{"formula": "LiBiNiF6", "sg": "#102", "xc": "r²SCAN+U", "net magnetization [μB/atom]": 0.00}
{"formula": "Cu2Ta3S6", "sg": "#36", "xc": "DFT (r2SCAN)", "density of states at the Fermi level [per eV per atom]": 0.26}
{"formula": "Pd3SnTe", "sg": "Pmc21", "xc": "DFT (r2SCAN)", "average Bader volume of Pd [Å^3]": 18.6, "average Bader volume of Sn [Å^3]": 17.8, "average Bader volume of Te [Å^3]": 27.4}
{"formula": "CaSeO3", "sg": "#14", "xc": "r²SCAN's harmonic phonons, and in part a learned potential's expansion of a structure that it relaxed and DFT didn't", "zero-point renormalization of the band gap (r2SCAN phonons) [meV]": -679, "band-gap shift ΔE_g at 300 K from the static-lattice value, using r2SCAN phonons [meV]": -913, "temperature coefficient of the bandgap dE_g/dT around 300 K using r2SCAN phonons [meV/K]": -1.326}